Simulation summary

r2SCAN shifted to the HSE06 gap predicts that double perovskite strontium zinc tungstate (No. 14) has a RI (long-wavelength limit) of 2.08, a high-frequency dielectric constant of 4.33, an optical constant n at 589 nm of 2.14, a static electronic birefringence of 0.008, a Δn at 589 nm of 0.008 and an Abbe no. of 28.
r²SCAN predicts that La₆MgGa intermetallic (No. 139) has an unscreened plasma frequency of 2.49 eV, a Fermi velocity v_F (rms) of 3.14 ×10⁵ m/s, a product of electrical resistivity ρ and carrier mean free path λ of 27.4 ×10⁻¹⁶ Ω m², a smallest principal plasma frequency of 1.42 eV, a maximum plasma frequency of 2.88 eV and a resistivity × MFP along the best axis of 21.0 ×10⁻¹⁶ Ω m².
r²SCAN predicts that YbCd₂ intermetallic (No. 194) has a percent change in lattice parameter a per 1% change in volume of 0.34 and a percentage lattice strain Δc/c at 1% volume dilatation of 0.31.
r²SCAN gives the Te_Si–S_Si pair in diamond cubic silicon (No. 227) an E(2+/1+) - E_VBM of 0.47 eV and an E(1+/0) - E_VBM of 0.71 eV.
MS1 gives Nb₂Co₄AlGa intermetallic (No. 123) (1 + 1 superlattice) a total magnetic moment per atom of 0.50 μ_B/atom.
r2SCAN+rVV10 with HSE06 band edges gives KYS₂(101̄4) grown on KLuS₂(101̄4) a valence-band edge of KYS₂ above that of KLuS₂ of -0.143 eV and a conduction-band edge of KYS₂ above that of KLuS₂ of -0.173 eV.
r²SCAN predicts that Ca₂Rh₃CuGe₄ (calcium rhodium copper germanide) (No. 115) has a bandwidth of hyperbolic dispersion of 0.00 eV and an average imaginary part of the interband relative permittivity (800–2500 nm) of 45.
r²SCAN predicts that V2Mn4GeSi (P4/mmm) (P4/mmm order with 100% unlike pairs) (remark: doubtful) has a cell volume per atom of 11.4 A^3/atom.